Simulation summary

monoclinic ordered In0.75Ga0.25N (Cm)
functional: r²SCAN
computed Kane energy at the minimum direct band gap: 2.55 eV

monoclinic mercury(I) tungstate (C2/c), gap: G0W0, wavelength: 589, thickness: 500
functional: r²SCAN
computed Kane energy at the minimum direct band gap: 1.71 eV